| formula | space group | system | functional | remark | result |
|---|---|---|---|---|---|
| amorphous SrTiO3 | - | S on O's site, mean over sites | HSE06 | this method failed its lab check; a learned potential made the glass | ε(2+/0) − Ev 2.03 eV; Ec − ε(2+/0) 2.78 eV |
| zincblende gallium(III) arsenide | - | Zn_Ga-As_Ga complex | HSE06 | - | ε(+/0) − Ev 0.76 eV; Ec − ε(+/0) 0.59 eV; ε(0/-) − Ev 1.11 eV; Ec − ε(0/-) 0.23 eV |
| wurtzite BP | P63mc | interstitial H | r²SCAN with HSE06 band edges | further charges may be stable | ε(+/-) − Ev 0.75 eV; Ec − ε(+/-) 0.96 eV |
| AgCuCdSiS4 | I-4, #82 | point defect P_Si | HSE06 | further charges may be stable | ε(+/-) − Ev 1.92 eV; Ec − ε(+/-) 0.20 eV |
| Ba2LaNbO6 | C2/m, #12 | point defect Zr_La | DD-RSH-CAM | - | ε(2+/+) − Ev 1.23 eV; Ec − ε(2+/+) 4.51 eV |
| alpha-aluminium oxide | R-3c, #167 | Ga_Al-C_Al complex | PBE0 | - | ε(3+/2+) − Ev 0.62 eV; ε(2+/+) − Ev 1.03 eV |
| ZnBeTe2 | Pmn21, #31 | point defect F_Te, Wyckoff site 2a, x = 0, y = 0.1, z = 0.38 | r²SCAN+rVV10 with HSE06 band edges | - | ε(+/-) − Ev 0.94 eV; Ec − ε(+/-) 1.63 eV; ε(-/2-) − Ev 2.28 eV; Ec − ε(-/2-) 0.29 eV; ε(2-/3-) − Ev 2.50 eV; Ec − ε(2-/3-) 0.08 eV |
| GaGeO3 | P-31m, #162 | point defect V_O | DD-RSH-CAM | - | ε(2+/+) − Ev 2.58 eV; Ec − ε(2+/+) 2.88 eV; ε(+/0) − Ev 2.83 eV; Ec − ε(+/0) 2.62 eV |
| kyanite (Al2SiO5) | - | point defect Mg_Al, 2i site at (0.45, 0.7, 0.7) | DD-RSH-CAM | further charges may be stable | ε(0/-) − Ev 2.25 eV; Ec − ε(0/-) 7.74 eV |
| Ba2TiS4 | P21/m, #11 | point defect V_Ti | HSE06 | - | ε(2+/0) − Ev 1.41 eV; Ec − ε(2+/0) 1.89 eV; ε(0/2-) − Ev 2.01 eV; Ec − ε(0/2-) 1.29 eV; ε(2-/4-) − Ev 3.20 eV; Ec − ε(2-/4-) 0.11 eV |
| beta-silicon carbide | - | O_C-N_C complex | r²SCAN | - | ε(3+/2+) − Ev 1.06 eV; ε(2+/+) − Ev 1.44 eV |
| HfSiO4 | I41/amd | N on O's site next to a vacancy of O | HSE06 | the host may rearrange around N_O–v_O(+6); N_O–v_O(+6) may not be converged | ε(6+/3+) − Ev 0.53 eV; Ec − ε(6+/3+) 6.71 eV |